{"compound": "ZnBeSeTe", "space_group": "R3m", "method": "WC", "calculated smallest direct gap [eV]": 1.392}
{"compound": "zinc-blende AlP", "space_group": "F-43m", "system": "-1.2% biaxial strain in the (001) plane", "method": "HSE06@PBE", "calculated smallest direct gap [eV]": 4.230, "experiment": "unstrained AlP (zincblende, F-43m): smallest direct gap 3.63 eV (4 K, optical)"}